Simulation summary

ScPtP (P2_1/m, monoclinic) | r2SCAN | bulk resistivity times mean free path along the axis where the product is largest 80.6 ×10⁻¹⁶ Ω m²
SrCa2MgPd (P4/mmm, tetragonal) | r2SCAN | shear modulus μ 15.3 GPa | elastic modulus (E) 39.1 GPa | Poisson ratio (ν) 0.28 | ρ 2.94 g/cm³ | bulk modulus (K) 29.1 GPa | A_U 0.32
CeMg3 (Fm-3m, cubic) | r2SCAN | log-log slope of magnetic moment versus volume 0.47 | bulk modulus (K) 37.1 GPa
TiCuAl (Imma, orthorhombic) | r2SCAN | shear modulus μ 92.1 GPa | elastic modulus (E) 225 GPa | Poisson ratio (ν) 0.22 | ρ 5.29 g/cm³ | bulk modulus (K) 134 GPa | A_U 0.03
NaMn6(P3O10)(P2O7)2 (P2_1/m, monoclinic) | r²SCAN+U | maximum spin moment within an atomic sphere 4.27 μB | E(best non-AM order) − E(best AM order) -1.0 meV per magnetic atom
C15 CaNi2 (Fd-3m), (111) surface, ending in half a plane of Ni over Ca | r2SCAN | mean tensile surface stress (τ_11 + τ_22)/2 2.5 N/m
SrCaNi2In4 (Amm2) | r2SCAN (remark: metallic, and in good metals electrons carry most of the heat) | κ_e (Wiedemann–Franz, 300 K) 38 W/(m·K) | Pugh's ductility index (B/G) 1.81 | compressional wave velocity 3.88 km/s | transverse wave speed c_T 2.19 km/s | Debye-averaged speed of sound 2.43 km/s | Debye temperature 257 K | κ_min 0.58 W/(m·K)
Ba2GaAl (R3m, rhombohedral) | r²SCAN+rVV10 | nearest-neighbour bond length d(Ga–Al) 2.58 Å | nearest-neighbour bond length d(Ba–Al) 3.54 Å | nearest-neighbour bond length d(Ba–Ga) 3.54 Å
NH4InCl4 (I4_1/a, tetragonal) | r²SCAN+rVV10 | DOS effective mass m_d* of the conduction band 0.60 m_0 | N_C (300 K) 1.2e+19 cm⁻³ | E_CB2 − E_CB1 0.92 eV | hole effective mass m_h* 10 m_0 | DOS effective mass m*_DOS (holes) 20 m_0 | N_V (300 K) 2.3e+21 cm⁻³
TiV2Ni (P4mm, tetragonal) | r2SCAN | position of the reflectivity dip 440 nm | reflectance at the dip 53 %
Sr2CaTeO6 (R-3, rhombohedral) | r2SCAN | average on-site force constant of Sr 97 N/m | average on-site force constant of Ca 186 N/m | average on-site force constant of Te 776 N/m | average on-site force constant of O 200 N/m
Rb2TiSe3 (P-1) | r²SCAN+rVV10 | electron band mass 9.10 m_0
Rb2PbCuF6 (I4/m) | r2SCAN | nearest-neighbour bond length d(Cu–F) 1.92 Å | nearest-neighbour bond length d(Pb–F) 2.39 Å | nearest-neighbour bond length d(Rb–F) 2.93 Å
MnHf2MoN2 (Pmma, orthorhombic), double counting: following, bands: pbesol, kelvin: 600 | PBEsol+DMFT at 600 K | minimum of the magnetic-ion character at the VBM and at the CBM (DMFT, 0 if gapless or if the gap is set by a wide band) 0.00 %
Sr2Sn4Te5S (C2/m) | MACE-MPA-0 (machine-learned potential) | ΔH_f -0.79 eV atom⁻¹
CsGdSiS4 (P2_12_12_1, orthorhombic) | r²SCAN+rVV10 | u_rms(Cs) along a at 298 K 0.210 Å | root-mean-square displacement of cesium atoms along b at 298 K 0.141 Å | root mean square atomic displacement (Cs, ∥ c, 298 K) 0.125 Å | u_rms(Gd) along a at 298 K 0.100 Å | root-mean-square displacement of gadolinium atoms along b at 298 K 0.103 Å | root mean square atomic displacement (Gd, ∥ c, 298 K) 0.111 Å
Sc4RuGa (P4/mmm) | r2SCAN | molecular-field ordering temperature 345 K | bandwidth of spin-wave excitations 517 meV
MgCoBO4 (Pnma) | r2SCAN | r2SCAN band gap before spin-orbit correction 2.13 eV
Sn(100) on TaC(001) (rock salt structure) | r²SCAN+rVV10 | work of separation 1.19 J m-2 | W_ad (capped at 2γ_metal) 1.19 J m-2 | contact angle (CA) 0 deg | equilibrium interfacial distance d_0 2.74 Å
BiCdS2Br (C2/m, monoclinic), mobile electrons | r²SCAN + spin-orbit coupling | S at carrier concentration 1e+18 cm⁻³ and T = 600 K -628 μV/K | S at carrier concentration 1e+19 cm⁻³ and T = 600 K -430 μV/K | S at carrier concentration 1e+20 cm⁻³ and T = 600 K -237 μV/K | S at carrier concentration 1e+21 cm⁻³ and T = 600 K -52 μV/K
SrPb2PtO6 (P21/c) | r2SCAN | absorption cross section per particle volume (C_abs/V) for a small sphere immersed in water, 400 to 700 nm 9.8 μm²/μm³ | absorption cross section per particle volume (C_abs/V) for a small sphere immersed in water, 700 to 1350 nm 11 μm²/μm³
FeB-type HfSi (Pnma) | r2SCAN | single-crystal elastic constant C44 86.6 GPa | single-crystal elastic constant C55 105 GPa | single-crystal elastic constant C66 154 GPa
CuAu2 (C2/m, monoclinic), lattice parameters set to PdAu2 values | SevenNet-l3i5 (machine-learned potential) | lowest optical-branch frequency at the BZ center (negative for an imaginary mode) 38.38 cm-1
Sr2Bi3O6 (Imm2) | HSE06 | magnetization M 0.00 μB/atom
Cd4SSe2Te (P-4m2, tetragonal) | LDA | elastic modulus C13 50.31 GPa | elastic modulus C33 66.18 GPa | elastic modulus C44 22.54 GPa | ν (Hill average) 0.370 | longitudinal wave speed c_L in a polycrystal 3.698 km/s | polycrystalline shear wave velocity 1.679 km/s
Ag4Zn2Al (I4/mmm, tetragonal) | vdW-DF-cx | ΔH_f 0.05 eV atom⁻¹
Mg2GaSbO6 (R3, rhombohedral) | DD-RSH-CAM with spin-orbit coupling | calculated band gap E_g 6.00 eV
CaCuGe2O6 (C2/c, monoclinic) | r²SCAN+U+rVV10 | bulk modulus 104 GPa
SbO(PO4) (C2/c, monoclinic), hole carriers | HSE06 + spin-orbit coupling | S at carrier concentration 1e+18 cm⁻³ and T = 900 K 860 μV/K | S at carrier concentration 1e+19 cm⁻³ and T = 900 K 662 μV/K | S at carrier concentration 1e+20 cm⁻³ and T = 900 K 463 μV/K | S at carrier concentration 1e+21 cm⁻³ and T = 900 K 267 μV/K
Ruddlesden–Popper Ba3Sn2O7, mobile electrons | HSE06 + spin-orbit coupling | S at carrier concentration 1e+18 cm⁻³ and T = 900 K -518 μV/K | S at carrier concentration 1e+19 cm⁻³ and T = 900 K -322 μV/K | S at carrier concentration 1e+20 cm⁻³ and T = 900 K -145 μV/K
Sr6Sn2NF (Fm-3m, cubic) | r²SCAN+rVV10 | bulk modulus 43 GPa
U2Co2Sn (P4/mbm, tetragonal) | r2SCAN | U magnetic moment 1.85 μB | Co magnetic moment -0.93 μB | Sn magnetic moment -0.03 μB